Simulation summary

1. Cu<sub>4</sub>GaHf (F-43m): MACE-MPA-0 (machine-learned potential) mean atomic volume 13.7 Å3/atom
2. La<sub>2</sub>NbO<sub>6</sub>Rb (C2/m), at 600 K: r2SCAN meta-GGA 50% thermal conductivity accumulation frequency 51 cm^-1, 90% thermal conductivity accumulation frequency 236 cm^-1
3. Ag<sub>3</sub>Pt (P-6m2): r2SCAN meta-GGA reflectance (λ = 450 nm) 52 %, reflectance (λ = 550 nm) 66 %, reflectance (λ = 633 nm) 74 %, reflectance (λ = 650 nm) 75 %
4. Pd<sub>14</sub>VZn (P4/mmm): r2SCAN meta-GGA calculated VBM–CBM gap 0.00 eV
5. LaPd2PtP (P4/nmm): HSE06 hybrid DFT calculated VBM–CBM gap 0.00 eV
6. Ge–Te glass (12 at.% Ge and 88 at.% Te): r2SCAN+rVV10 (remark: a learned potential made the glass) density 5.62 g cm⁻³
7. In<sub>2</sub>O<sub>16</sub>Rb<sub>2</sub>Te<sub>6</sub> (P-1): r2SCAN meta-GGA mean atoms-in-molecules (AIM) charge on Rb 0.90 e, mean atoms-in-molecules (AIM) charge on In 2.05 e, mean atoms-in-molecules (AIM) charge on Te 2.32 e, mean atoms-in-molecules (AIM) charge on O -1.24 e
8. Ag<sub>5</sub>In<sub>3</sub> (Cmmm), Au<sub>Ag</sub> (site 1 of 3), 1 in 20: GAM density of electronic states g(E) within roughly 0.4 eV on either side of the Fermi level 0.325 states/eV per atom